Simulation summary

Q: What does DFT-PBEsol give for Zn5Co (R32)?
A: The cell volume (hexagonal axes) is 229.4 Å³ and the number of formula units Z is 3.

Q: What does r2SCAN+rVV10 give for Ba2MgAg3Bi4 (P-4m2)?
A: The cell volume (10 atoms) is 293.6 Å³.

Task: estimate the r2SCAN+U result for lithium iron orthosilicate (I-42m).
Answer: cell volume 164.5 Å³, number of atoms in the cell 16 and volume per atom 10.28 Å³

Q: What does DFT (r2SCAN) give for iridium(III) fluoride (R-3c)?
A: The cell volume (hexagonal axes) is 291.6 Å³, the number of atoms in the cell is 24 and the volume per atom is 12.15 Å³.

Task: estimate the DFT (r2SCAN) result for Pd6Cu5Bi (Cmmm).
Answer: cell volume 343.2 Å³ and number of atoms in the cell 24

Task: estimate the PET-OMAD-S (machine-learned potential) result for B3PAsSb (Cm).
Answer: cell volume 169.2 Å³ and number of atoms in the cell 12

Q: What does DFT (r2SCAN) give for NiMoNb3Ti (I4/mmm)?
A: The cell volume is 386.8 Å³ and the number of formula units Z is 4.

Task: estimate the DFT-PBEsol result for VTiC (I-42d).
Answer: cell volume 284.0 Å³ and number of formula units Z 8

Task: estimate the DFT (r2SCAN) result for LuAuSn (F-43m).
Answer: cell volume 288.4 Å³ and number of formula units Z 4

Task: estimate the r2SCAN+rVV10 result for PbS3 (P2_1/m).
Answer: cell volume (8 atoms) 203.4 Å³

Task: estimate the PET-OMat-S+D3(BJ) (machine-learned potential) result for LiH3O2 (C2/m).
Answer: cell volume 177.7 Å³ and number of formula units Z 4

Q: What does r2SCAN+U give for TiEuPrO4 (P2_1/c)?
A: The cell volume is 394.2 Å³ and the number of formula units Z is 4.

Q: What does DFT-PBEsol give for AlAg3 (R-3m)?
A: The cell volume (hexagonal axes, Z = 3) is 196.5 Å³.

Q: What does r2SCAN+U give for MoWCrO6 (P-31c)?
A: The cell volume (18 atoms) is 199.8 Å³ and the volume per atom is 11.10 Å³.

Q: What does r2SCAN+rVV10 give for Sc2DyRb3Se6 (C2/m)?
A: The cell volume is 673.7 Å³, the number of formula units Z is 2 and the volume per atom is 28.07 Å³.

Task: estimate the DFT (LDA) result for IrUSi2 (Immm).
Answer: cell volume (Z = 8) 537.2 Å³

Task: estimate the r2SCAN+U result for V3O5 (P-1).
Answer: cell volume (16 atoms) 164.8 Å³

Q: What does r2SCAN+rVV10 give for GeSiB5 (C2)?
A: The cell volume (Z = 4) is 303.0 Å³.

Q: What does TPSS give for Mo2N (R-3m)?
A: The cell volume (hexagonal axes, Z = 3) is 108.4 Å³.

Q: What does DFT (r2SCAN) give for AgSr4O6 (C2/c)?
A: The cell volume (44 atoms) is 667.5 Å³ and the volume per atom is 15.17 Å³.

Task: estimate the DFT-PBE result for Sc2InBN4 (P3m1).
Answer: cell volume 105.0 Å³ and number of atoms in the cell 8

Q: What does DFT (r2SCAN) give for AuPt2La2 (P4/mbm)?
A: The cell volume is 239.5 Å³ and the number of formula units Z is 2.

Task: estimate the DFT (r2SCAN) result for Nb3RuO8 (Immm).
Answer: cell volume 276.7 Å³ and number of atoms in the cell 24

Q: What does DFT-PBE give for Mo3ScC4 (Pm-3m)?
A: The cell volume (Z = 1) is 85.04 Å³.

Task: estimate the DFT (r2SCAN) result for IrScO4 (P2_1/c).
Answer: cell volume 268.1 Å³, number of formula units Z 4 and volume per atom 11.17 Å³

Q: What does r2SCAN+rVV10 give for C14H15NOS (Pc)?
A: The cell volume (Z = 2) is 600.3 Å³.

Q: What does hybrid DFT (HSE06) give for CrHfP (P-62m)?
A: The cell volume is 126.7 Å³ and the number of formula units Z is 3.

Q: What does DFT (LDA) give for CoScC2 (Amm2)?
A: The cell volume is 79.31 Å³ and the number of formula units Z is 2.

Q: What does DFT (r2SCAN) give for AlRu5Sc6 (Immm)?
A: The cell volume is 401.0 Å³ and the number of formula units Z is 2.

Task: estimate the DFT-PBE result for L12 Pd3La.
Answer: cell volume 75.72 Å³ and number of formula units Z 1

Task: estimate the DFT (LDA) result for ThLi2Cs2O4 (C2/m).
Answer: cell volume (18 atoms) 294.5 Å³

Task: estimate the DFT (LDA) result for BaLi2GeO4 (I-42m).
Answer: cell volume (Z = 2) 201.2 Å³